Calculated properties

Within DFT-PBEsol, BaCa2Ti3O9 in Cmmm is found to have a unit cell volume (30 atoms) of 353.7 Å³.
Within HSE06+D3, RhTeBr in C2/m is found to have a unit cell volume (12 atoms) of 301.2 Å³ and a volume per atom of 25.10 Å³.
WNi4 in I4/m was studied in DFT-PBEsol, where its unit cell volume (Z = 2) equals 112.7 Å³.
digallium triselenide in P6122 was studied in PET-OMat-S (machine-learned potential), where its unit cell volume equals 795.3 Å³ and its number of atoms in the cell equals 30.
AgInGeS4 in I-4 was studied in DFT (r2SCAN), where its unit cell volume (14 atoms) equals 346.4 Å³ and its volume per atom equals 24.75 Å³.
TiSi2C3 in P3m1 was studied in DFT-PBEsol, where its unit cell volume (6 atoms) equals 66.95 Å³.
Within DFT (r2SCAN), ZrTi4 in I4/m is found to have a unit cell volume of 184.8 Å³ and a number of formula units Z of 2.
ordered Sn0.5Ge0.5Se in R-3m was studied in PET-OMat-S (machine-learned potential), where its unit cell volume (hexagonal axes) equals 302.5 Å³ and its number of atoms in the cell equals 12.
Lu4Al2O9 in P21/c was studied in DFT (r2SCAN), where its unit cell volume (60 atoms) equals 768.0 Å³ and its volume per atom equals 12.80 Å³.
magnesium diphosphate in P21/c was studied in DFT (r2SCAN), where its unit cell volume (Z = 2) equals 230.4 Å³.
Sc4NSe3 in Cmmm was studied in TM, where its unit cell volume (Z = 2) equals 286.3 Å³.
Within r2SCAN+U, FeCrI2F2 in Pmna is found to have a unit cell volume (Z = 2) of 267.1 Å³.